According to r2SCAN, 6H-SrMnO₃ (P6₃/mmc, hexagonal) has an E_form of -2.6 eV/atom.

According to r²SCAN+rVV10 shifted to the HSE06 gap, SrSnTeSe (Pmm2) has a n(0) of 3.53, an ε∞ of 12.5, a birefringence in the long-wavelength limit of 1.248, a Δn at 589 nm of 0.283, a direct absorption onset at α = 1 μm⁻¹ of 0.91 eV and a calculated onset energy in excess of the band gap Eg of 0.22 eV.

At the r²SCAN+rVV10 level, Cu2CrS4 (I-42m) (at 300 K) shows a lattice contribution to the thermal conductivity along a within one grain of size 100 nm of 7.4 W m⁻¹ K⁻¹, an intragranular κ_lat along the b axis (grain size 100 nm) of 7.4 W m⁻¹ K⁻¹ and a lattice thermal conductivity along the c axis within a single 100 nm grain of 1.0 W m⁻¹ K⁻¹.

According to r2SCAN, CaMg₂Ga₂N₄ (Cm, monoclinic) (temp. 600 K) has a frequency below which phonons contribute 50% of κL in 100 nm grains of 100 cm^-1 and a frequency below which phonons contribute 90% of κL in 100 nm grains of 310 cm^-1.

According to r²SCAN+U, BiCuF6 (R-3) has an avg. Bader charge (Bi) of 2.36 e, an avg. Bader charge (Cu) of 1.77 e and an avg. Bader charge (F) of -0.69 e.

At the r²SCAN+rVV10 level, Hg₂Ga₂Br₇ (Cm, monoclinic) shows a net spin moment of 0.0 μ_B/atom.

According to HSE06, Fr₂(HF₂)F₂ (P4/mmm, tetragonal) has a max abs(m) in F atomic spheres of 0.48 Bohr magnetons.

At the r2SCAN level, the (100) surface of CoPt2Cu4 (Immm) (4.0 Å film) shows a mean nearest-neighbour distance of 2.477 Å, a distance between the top and bottom atomic planes of the slab of 2.613 Å and a shortest interatomic contact of 2.181 Å.